DFT results

r2SCAN+D3(BJ) run on TaMo4Se10 in P1, at 1.5 GPa finished: atomic volume = 19.9 Å^3/atom
vdW-DF2 run on BaMg3O4 in No. 221 finished: atomic volume = 14.7 Å^3/atom